compound & symmetry & method & remark & result \\
\hline
PtPdAgZn & Pmmm & PET-OMAD-S (machine-learned potential) & - & G$_{Hill}$ 51.30 GPa; isotropic Young's modulus in the Voigt–Reuss–Hill (VRH) scheme 139.7 GPa; VRH Poisson's ratio 0.362; longitudinal wave velocity of the polycrystalline aggregate 4.211 km/s; v$_t$ (polycrystal) 1.960 km/s; θ$_D$ from the mean sound velocity 267.9 K \\
Al$_5$Cd$_7$Mn$_2$ & #5 & PET-OMat-S (machine-learned potential) & doubtful: the cells may differ in a second way, such as a distortion that only some of them made, so their differences needn't come from the stated change & G$_{Hill}$ 10.80 GPa; isotropic Young's modulus in the Voigt–Reuss–Hill (VRH) scheme 30.37 GPa \\
FeNi$_3$Pt$_3$ & #160 & PET-OMat-S (machine-learned potential) & - & G$_{Hill}$ 81.27 GPa; isotropic Young's modulus in the Voigt–Reuss–Hill (VRH) scheme 215.7 GPa; elastic constant C$_{11}$ 348.8 GPa; elastic constant C$_{12}$ 155.9 GPa; elastic constant C$_{13}$ 133.3 GPa; elastic constant C$_{33}$ 331.5 GPa \\
Al$_4$As$_6$BGa & #156 & r2SCAN & - & G$_{Hill}$ 47.59 GPa; isotropic Young's modulus in the Voigt–Reuss–Hill (VRH) scheme 119.1 GPa; elastic constant C$_{11}$ 144.9 GPa; elastic constant C$_{12}$ 48.88 GPa; elastic constant C$_{13}$ 39.58 GPa \\